{"compound": "a-B-C-Si-H (41 at.% C, 10 at.% Si and 7 at.% H, balance B, ρ = 2.721 g/cm³)", "method": "r2SCAN+rVV10", "remark": "a learned potential made the glass; the glass is under strong stress", "hydrostatic pressure [GPa]": 12.4}
{"compound": "a-B0.2C0.63N0.17 (ρ = 2.877 g/cm³)", "method": "r2SCAN+rVV10", "remark": "a learned potential made the glass", "hydrostatic pressure [GPa]": 8.6}